Simulation summary

MgRhGe2 [Cmcm] | DFT-r2SCAN | energy above hull: 43 meV/atom | cohesive energy: 4.14 eV/atom | states at Fermi level: 0.33 per eV per atom | unenhanced Sommerfeld coefficient: 3.12 mJ/(mol K²) | density: 6.84 g/cm³